DFT results

| Crystal | Space group | Method | Remark | net magnetization [μB/atom] | experiment |
|---|---|---|---|---|---|
| MgRhPb | Pnma, No. 62 | r2SCAN | - | 0.00 | - |
| ordered YI<sub>0.5</sub>Cl<sub>0.5</sub>O<sub>3</sub> | P2<sub>1</sub>2<sub>1</sub>2, No. 18 | r2SCAN | - | 0.00 | - |
| Lu2MnPd2 | Cmce | r2SCAN | - | 0.00 | - |
| ScZrNiSi<sub>2</sub> | C2/m, No. 12 | r2SCAN | - | 0.00 | - |
| NaCaBO<sub>3</sub> | P6<sub>3</sub>/mmc, No. 194 | r2SCAN | - | 0.00 | - |
| LiSrP | Pnma, No. 62 | LAK | - | 0.00 | - |
| Rb<sub>2</sub>AgFeF<sub>6</sub> | Fm-3m, No. 225 | r2SCAN+U | - | 0.00 | - |
| LiTeF5 | P4/n | r2SCAN+D4 | - | 0.00 | - |
| Sm2MgGe2 | P4/mbm | PBE | 4f moments left out | 0.00 | - |
| carbon dioxide phase V | - | r2SCAN | - | 0.00 | - |
| LuPdGa | Pnma, No. 62 | r2SCAN | - | 0.00 | - |
| Ba<sub>2</sub>Y<sub>5</sub>H<sub>12</sub> | I4/mmm, No. 139 | r2SCAN | - | 0.00 | - |
| HgSn4Se4 | I-42m | r2SCAN | - | 0.00 | - |
| HfH | P-3m1 | PBEsol | - | 0.00 | - |
| KLi2NbS4 | I-42m | r2SCAN+D3 | - | 0.00 | - |
| Th<sub>4</sub>PdZn | I422, No. 97 | r2SCAN | - | 0.00 | - |
| Ba<sub>2</sub>TiO<sub>3</sub>(TeO<sub>3</sub>) | R3m, No. 160 | r2SCANh | - | 0.00 | - |
| ZnMnNiO<sub>4</sub> | P4<sub>3</sub>22, No. 95 | r2SCAN | - | 0.14 | ZnMnNiO4 (spinel, Fd-3m): saturation moment per atom 0.124 μB |
| CuS<sub>2</sub> (copper disulphide) | P-3, No. 147 | r2SCAN | - | 0.00 | - |
| Pb<sub>3</sub>MgZnTe<sub>5</sub> | R3m, No. 160 | r2SCAN | - | 0.00 | - |
| Zr<sub>2</sub>Ru<sub>3</sub>Ir | P6<sub>3</sub>/mmc, No. 194 | r2SCAN | the magnetic order is undecided | 0.06 | - |
| GaSi<sub>2</sub>N<sub>2</sub> | P-3m1, No. 164 | r2SCAN+rVV10 | - | 0.00 | - |
| LiAlS2 | I-42d | PBE0 | - | 0.00 | - |
| Rh<sub>2</sub>FeGa | Fm-3m, No. 225 | r2SCAN | - | 1.12 | - |